First-principles data

Task: estimate the r2SCAN with the coupling to phonons result for NiPdSn2 (space group Pmc21, #26).
Answer: Sommerfeld coefficient γ in r2SCAN 3.28 mJ/(mol K²)

Q: What does r2SCAN with the coupling to phonons give for Hf3InC2 (space group P63/mmc)?
A: The Sommerfeld coefficient γ in r2SCAN is 4.07 mJ/(mol K²).

Task: estimate the r2SCAN with the coupling to phonons result for Dy2Hg3 (space group P21/m, #11).
Answer: Sommerfeld coefficient γ in r2SCAN 7.31 mJ/(mol K²)

Task: estimate the r2SCAN with the coupling to phonons result for Mg2Cu3Ge (space group R-3m, #166).
Answer: Sommerfeld coefficient γ in r2SCAN 4.37 mJ/(mol K²)